Calculated properties

Formula & Symmetry & Case & Method & Remark & Result & experimental value \\
\hline
Ta2Ni/BAs(001) metal-semiconductor junction & - & - & r²SCAN with HSE06 band edges & this method failed its lab check & electron barrier 1.22 eV; hole barrier 0.54 eV & - \\
rhombohedral F3 Ir1 & R-3c & hole transport & r²SCAN + spin-orbit coupling & The undoped crystal's own electrons and holes change the coefficient by 10 μV/K or more up to 10¹⁸ per cm³ at 900 K, and the second set's often at heavier doping and lower temperature too. Those values hang on the gap, and on giving electrons and holes the same relaxation time. r2SCAN usually makes a gap too narrow. HSE06 gives these bands a gap of 3.11 eV & Seebeck coefficient at 600 K (doping 1e+18 per cm³) 795 μV/K; Seebeck coefficient at 600 K (doping 1e+19 per cm³) 597 μV/K; Seebeck coefficient at 600 K (doping 1e+20 per cm³) 400 μV/K; Seebeck coefficient at 600 K (doping 1e+21 per cm³) 214 μV/K & - \\
CaTiSiO5(100) contacted by Pt2Ge(10-10) & - & - & r²SCAN+rVV10 with HSE06 band edges & this method failed a lab check: a barrier's change between two metals on one substrate & electron barrier 0.95 eV; hole barrier 3.78 eV & - \\
rhombohedral Hf1 Ru4 Zr3(0001) surface & R-3m & top layer Zr, then Ru, Zr, Ru and Hf & r2SCAN & - & work function 2.97 eV & - \\
Sr2MgCu4Ge3 & P-4m2 & - & r2SCAN & - & quadrupole coupling size (Mg) 4.68 MHz; highest NQR line (Mg) 1.40 MHz & - \\
orthorhombic Ba2 In1 Sb1 Se5 & Cmc21 & - & r²SCAN+rVV10 & - & band centre from the valence band top (filled shells, Sb 5s) -8.08 eV; electrons per atom (filled shells, Sb 5p) 2.4; electrons per atom (filled shells, Se 4p) 4.9; band centre from the valence band top (filled shells, Se 4p) -2.12 eV & - \\
orthorhombic Ag1 S2 Sc4 & Cmcm & - & r2SCAN & - & mean Bader basin volume (Sc) 13.4 Å³; mean Bader basin volume (Ag) 35.9 Å³; mean Bader basin volume (S) 25.0 Å³ & - \\
tetragonal Au1 Pd9 Ta2 & P4/mmm & - & r2SCAN & - & elastic constant (C11) 288 GPa; elastic constant (C12) 163 GPa; elastic constant (C13) 158 GPa; elastic constant (C33) 275 GPa; elastic constant (C44) 96.5 GPa; elastic constant (C66) 111 GPa & - \\
monoclinic Pd1 Rh3 Se8 & C2/m & - & r²SCAN+rVV10 & - & states at the Fermi level per eV per atom of its element (Pd 4d) 0.13; states at the Fermi level per eV per atom of its element (Rh 4d) 0.49; states at the Fermi level per eV per atom of its element (Se 4p) 0.48 & - \\
tetragonal Cu1 N3 & I41/amd & hole transport & r²SCAN + spin-orbit coupling & The undoped crystal's own electrons and holes change the coefficient by 10 μV/K or more up to 10¹⁸ per cm³ at 900 K, and the second set's often at heavier doping and lower temperature too. Those values hang on the gap, and on giving electrons and holes the same relaxation time. r2SCAN usually makes a gap too narrow. HSE06 gives these bands a gap of 2.03 eV & highest power factor over relaxation time (300 K) 7.4 ×10¹⁰ W/(m K² s); highest power factor over relaxation time (600 K) 26 ×10¹⁰ W/(m K² s); highest power factor over relaxation time (900 K) 47 ×10¹⁰ W/(m K² s) & - \\
fluorite-type PtAl2(100) surface & Fm-3m & top layer Pt, then 2 Al & r2SCAN & - & work function 4.37 eV & - \\
Li4MgPd6Ag4Si16 & F-43m & (210) surface & r2SCAN & perhaps lowered by a distortion & surface energy 0.99 J/m2 & - \\
UCrGa2 & P21/m & - & r2SCAN & - & sizes of spin moments (with spin-orbit coupling, U) 0.86 μB; sizes of spin moments (with spin-orbit coupling, Cr) 0.44 μB & - \\
tetragonal Al8 Cr4 Y1 & I4/mmm & - & r²SCAN + spin-orbit coupling & - & magnetic anisotropy constant -0.40 MJ/m³; magnetic anisotropy energy -0.13 meV per magnetic atom & - \\
Ta2Pt3S8 & Pbam & holes & r²SCAN + spin-orbit coupling & The undoped crystal's own electrons and holes change the coefficient by 10 μV/K or more up to 10¹⁸ per cm³ at 600 K and up to 10¹⁹ at 900 K, and the second set's often at heavier doping and lower temperature too. Those values, of which some even have their sign reversed, hang on the gap, and on giving electrons and holes the same relaxation time. r2SCAN usually makes a gap too narrow & Seebeck coefficient at 600 K (doping 1e+18 per cm³) 615 μV/K; Seebeck coefficient at 600 K (doping 1e+19 per cm³) 433 μV/K; Seebeck coefficient at 600 K (doping 1e+20 per cm³) 239 μV/K; Seebeck coefficient at 600 K (doping 1e+21 per cm³) 93 μV/K & - \\
tetragonal Rh8 Ru1 & I4/mmm & - & r2SCAN & - & field gradient Vzz (Ru) -0.27 ×10²¹ V/m²; field gradient's asymmetry (Ru) 0.00; quadrupole coupling size (Ru) 3.01 MHz; highest NQR line (Ru) 0.902 MHz & - \\
Na2AgNiBr6 & P1 & - & r²SCAN+U+rVV10 & - & energy above hull 71 meV/atom; density 4.42 g/cm³ & - \\
tetragonal Ru4 V5 W1 & P4/mmm & - & r2SCAN & - & Curie temperature 303 K; mean field temperature 380 K; Curie Weiss temperature 379 K; magnon bandwidth 512 meV & - \\
tetragonal Co1 Cu1 Fe2 N1 & P4/mmm & - & r²SCAN + spin-orbit coupling & - & orbital moments (spins along a, Cu) 0.005 μB; orbital moments (spins along a, N) 0.002 μB & - \\
monoclinic Ge1 O4 Pt1 & P2/m & - & r2SCAN & - & energy above hull 41 meV/atom; cohesive energy 4.67 eV/atom; density 9.08 g/cm³; formation energy with spin-orbit coupling -1.198 eV/atom & - \\
monoclinic Ag1 Cu1 S4 Sr2 & C2/m & - & HSE06 & - & calculated smallest direct gap 1.213 eV & - \\
trigonal O1 Se1 Ti1 & P31 & - & TASK & - & electron effective mass 1.54 m_e & - \\
trigonal As4 Cu2 Mg2 Sr3 & P-3m1 & As vacancy, Wyckoff 2d, x = 1/3, y = 2/3, z = 0.61 & r²SCAN with HSE06 band edges & - & unpaired electrons (charge +1) 0.00; unpaired electrons (charge 0) 1 & - \\
CrMn2Co & Fm-3m & +0.8% biaxial strain in the (110) plane & MEAM (force field) & - & energy relative to the unstrained cell 1.300 meV/atom; mean in-plane stress, positive in tension 2.165 GPa & - \\
tetragonal La1 Pd5 Sc4 & P4/mmm & - & r2SCAN & - & unscreened plasma energy of free electrons 4.91 eV; least unscreened plasma energy over polarisations 2.45 eV; lowest plasmon 10.80 eV; plasmonic quality −ε1/ε2 at 633 nm 0.61; sunlight absorbed by an opaque piece 38 %; daylight through a 10 nm film 46 % & - \\
ScMnGa & Imma & - & r2SCAN & - & bulk modulus 83 GPa & - \\
Rh/3C-SiC(110) metal-semiconductor junction & - & - & r2SCAN & - & interface energy 0.76 J/m² & - \\
cubic O2 Te1 & Fm-3m & - & HSE06 & - & formation energy -0.44 eV/atom & O2 Te1 (P41212): formation enthalpy -77.1 kcal/mol (298 K) \\
glaserite-type K3NaMo2O8 & P-3m1 & - & r2SCAN & - & electron effective mass 6.80 m_e & - \\
tetragonal Ca1 Cl1 Cu1 O3 Sm1 & P4/nmm & - & r2SCAN & - & mean phonon frequency (Ca) 184 cm-1; mean phonon frequency (Sm) 143 cm-1; mean phonon frequency (Cu) 222 cm-1; mean phonon frequency (O) 389 cm-1; mean phonon frequency (Cl) 153 cm-1 & - \\
B5AlP5As & P3m1 & -3% uniaxial strain along [11-20] & PET-OMat-S (machine-learned potential) & - & energy relative to the unstrained cell 10.23 meV/atom; uniaxial stress, positive in tension -8.246 GPa & - \\
monoclinic La1 N2 P1 & C2/c & - & r2SCAN & - & formation energy -1.16 eV/atom & - \\